DFT results

## Nb3AsTe3 [P63/m], (11-20) surface, ending in Te over NbTe2, Nb and Nb
DFT (r2SCAN) results
half the trace of the surface stress tensor (tensile positive): 0.3 N/m

## VO2(B) [C2/m], (100) surface, ending in O over V and 2 O
DFT (r2SCAN) results
half the trace of the surface stress tensor (tensile positive): -1.2 N/m

## PtGaO₂(01-12) surface [R-3m, rhombohedral], O-terminated, with PtGa beneath
DFT (r2SCAN) results
half the trace of the surface stress tensor (tensile positive): 1.7 N/m

## cubic perovskite BaZrO₃(210) surface, terminated by half a plane of BaO, with ZrO₂ beneath
DFT (r2SCAN) results
half the trace of the surface stress tensor (tensile positive): 0.9 N/m

## CuNi₉O₁₀(120) surface [P-1, triclinic], O-terminated, with CuNi₉O₈ beneath
r2SCAN+U results
half the trace of the surface stress tensor (tensile positive): 3.6 N/m

## LaCu2Si2 [I4/mmm], (103) surface, ending in Cu over Si
DFT (r2SCAN) results
half the trace of the surface stress tensor (tensile positive): 0.3 N/m

## Ti₅Se₄(100) surface [I4/m, tetragonal], Se-terminated, with Ti beneath
DFT (r2SCAN) results
half the trace of the surface stress tensor (tensile positive): -0.3 N/m

## PdAl₂(100) surface [Fm-3m, cubic], terminated by half a plane of Pd, with 2 Al beneath
DFT (r2SCAN) results
half the trace of the surface stress tensor (tensile positive): 0.9 N/m

## LaAuSe₂(110) surface [Pbcm, orthorhombic], Se-terminated, with La beneath
r2SCAN+rVV10 results
half the trace of the surface stress tensor (tensile positive): 0.8 N/m

## orthorhombic NaNH₂(111) surface, H-terminated, with H and N beneath
DFT (r2SCAN) results
half the trace of the surface stress tensor (tensile positive): 0.1 N/m

## Ca3Cu4Si4 [Immm], (010) surface, ending in Ca3Cu4Si4 over Ca3Cu4Si4
DFT (r2SCAN) results
half the trace of the surface stress tensor (tensile positive): 0.5 N/m

## SrMgPt(101) surface [Pnma, orthorhombic], SrPt-terminated, with Sr beneath
DFT (r2SCAN) results
half the trace of the surface stress tensor (tensile positive): 1.0 N/m

## Ca₆Cu₂Sn₇(100) surface [C2/m, monoclinic], Ca-terminated, with Sn beneath
DFT (r2SCAN) results
half the trace of the surface stress tensor (tensile positive): -0.1 N/m

## RbNbO3 [P-1], (01-1) surface, ending in half a plane of Rb over O
DFT (r2SCAN) results
half the trace of the surface stress tensor (tensile positive): 0.4 N/m

## Y2Ni2In [Cmmm], (001) surface, ending in half a plane of Y over Ni2In
DFT (r2SCAN) results
half the trace of the surface stress tensor (tensile positive): 0.9 N/m

## Ba₂NiO₄(110) surface [I4/mmm, tetragonal], terminated by half a plane of O, with Ba₂NiO₂ beneath
DFT (r2SCAN) results
half the trace of the surface stress tensor (tensile positive): 0.7 N/m

## TiNb₅C₅(001) surface [C2/m, monoclinic], terminated by half a plane of Nb, with NbC beneath
DFT (r2SCAN) results
half the trace of the surface stress tensor (tensile positive): 1.8 N/m

## ZrNiAl(10-10) surface [P-62m, hexagonal], Zr-terminated, with Ni beneath
DFT (r2SCAN) results
half the trace of the surface stress tensor (tensile positive): 2.0 N/m

## rocksalt NaBr(210) surface [Fm-3m, cubic], NaBr-terminated, with NaBr beneath
r2SCAN+rVV10 results
half the trace of the surface stress tensor (tensile positive): 0.2 N/m

## fibrous red P(-221) surface [P-1, triclinic], terminated by P (out of 6 P), with 3 P (out of 7 P), 4 P, 4 P (out of 7 P), 5 P (out of 6 P) and 8 P beneath
r2SCAN+rVV10 results
half the trace of the surface stress tensor (tensile positive): 0.0 N/m

## LaZn₂Al(110) surface [Cmcm, orthorhombic], terminated by 2 Zn, with Al beneath
DFT (r2SCAN) results
half the trace of the surface stress tensor (tensile positive): 0.9 N/m

## Ba₈AgN₂(001) surface [C2/m, monoclinic], terminated by half a plane of Ag, with 3 Ba beneath
r2SCAN+rVV10 results
half the trace of the surface stress tensor (tensile positive): 0.0 N/m

## La₃CrN₅(112) surface [I4/mcm, tetragonal], terminated by half a plane of La, with N beneath
DFT (r2SCAN) results
half the trace of the surface stress tensor (tensile positive): -0.6 N/m

## AsTeSe₄(201) surface [C2/m, monoclinic], terminated by half a plane of Te, with Se beneath
r2SCAN+rVV10 results
half the trace of the surface stress tensor (tensile positive): -1.5 N/m